Laboratory data

According to lab measurements, WC has a Sommerfeld coefficient of 0.79 mJ/(mol K²).

In the laboratory, Yb shows a Sommerfeld coefficient of 2.89 mJ/(mol K²).